Compound, Space group, Method, Density ρ [g cm⁻³], Energy relative to competing phases [meV per atom], Atomization energy per atom [eV/atom]
Be2MgTe3, Cmc2_1, r2SCAN+rVV10, 4.57, 33, 3.45